With r²SCAN+U+rVV10, we obtain for WBrCl3 [P-1, #2] (remark: without LO-TO splitting) a highest zone-center phonon frequency of 357 cm-1. With r²SCAN, we obtain for Ca2AlTiSi2O9F [P1, #1] (remark: without LO-TO splitting) a highest zone-center phonon frequency of 1003 cm-1. With r²SCAN+rVV10, we obtain for Sr4P2Se [Fd-3m, #227] (remark: without LO-TO splitting) a highest zone-center phonon frequency of 280 cm-1. Calculations on MnV(PO4)2F2 [P-1] with r²SCAN+U (remark: without LO-TO splitting) yield a highest zone-center phonon frequency of 1121 cm-1.